Computed values

We ran DFT (LDA) on CdK2GeSe4 (I-4) (remark: without LO-TO splitting) and found that its highest optical phonon frequency at Γ is 274 cm⁻¹.

When Zn2HgCd2Se5 (R3m) is calculated with Stillinger-Weber (force field) (remark: without LO-TO splitting), the highest optical phonon frequency at Γ is 318 cm⁻¹.

We ran r2SCAN+rVV10 on mixed-valence perovskite AuCsI3 (remark: without LO-TO splitting) and found that its highest optical phonon frequency at Γ is 191 cm⁻¹.

We ran DFT-r2SCAN on MgGeF6 (Fm-3m) (remark: has imaginary modes; without LO-TO splitting) and found that its highest optical phonon frequency at Γ is 705 cm⁻¹.